At the DFT (r2SCAN) level, Ag2 Cu1 Pt1 [No. 99] shows a shortest Pt–Cu bond length of 2.59 Å, a shortest Cu–Ag bond length of 2.69 Å and a smallest silver–silver separation d_min of 2.84 Å. According to DFT (r2SCAN), Cu1 La1 Si2 [No. 63] has a shortest Cu–Si bond length of 2.39 Å and a shortest La–Si bond length of 3.18 Å. According to DFT (r2SCAN), Ca2Ni9Ga [Cmmm] has a smallest nickel–nickel separation d_min of 2.40 Å, a shortest Ni–Ga bond length of 2.45 Å and a shortest Ca–Ni bond length of 2.81 Å. At the r2SCAN+U+rVV10 level, Ag2 Br6 K1 V1 [No. 1] shows a shortest V–Br bond length of 2.53 Å, a shortest Ag–Br bond length of 2.78 Å and a shortest K–Br bond length of 3.12 Å. According to DFT (r2SCAN), Ga3 Ti3 V2 [No. 193] has a smallest vanadium–vanadium separation d_min of 2.54 Å and a shortest Ti–Ga bond length of 2.61 Å. According to DFT (r2SCAN), Ga1 I1 Mg1 O6 [No. 163] has a shortest I–O bond length of 1.88 Å, a shortest Ga–O bond length of 1.97 Å and a shortest Mg–O bond length of 2.16 Å. At the r2SCAN+U level, As2 Ca1 Ni2 O8 [No. 148] shows a shortest As–O bond length of 1.65 Å, a shortest Ni–O bond length of 2.05 Å and a shortest Ca–O bond length of 2.83 Å. At the DFT (r2SCAN) level, In5 Sr2 Zn3 [No. 115] shows a shortest Zn–In bond length of 2.65 Å, a smallest zinc–zinc separation d_min of 2.70 Å, a smallest indium–indium separation d_min of 2.98 Å and a shortest Sr–Zn bond length of 3.49 Å. At the r2SCAN+rVV10 level, C32H36Al2Cl2CrN2S2 [No. 2] shows a shortest H–C bond length of 1.08 Å, a smallest carbon–carbon separation d_min of 1.39 Å, a shortest N–C bond length of 1.45 Å, a shortest C–S bond length of 1.76 Å, a shortest Al–C bond length of 1.97 Å and a shortest N–Cr bond length of 2.12 Å. According to r2SCAN+rVV10, Ag1 Cl5 K2 Pb1 [No. 36] has a shortest Ag–Cl bond length of 2.48 Å, a shortest Pb–Cl bond length of 2.83 Å and a shortest K–Cl bond length of 3.10 Å. At the r2SCAN+U level, betaII-Li2CoSiO4 shows a shortest Si–O bond length of 1.64 Å, a shortest Li–O bond length of 1.93 Å and a shortest Co–O bond length of 1.98 Å. According to DFT (r2SCAN), Al1 O4 Ta1 [No. 65] has a shortest Al–O bond length of 1.93 Å and a shortest Ta–O bond length of 1.97 Å.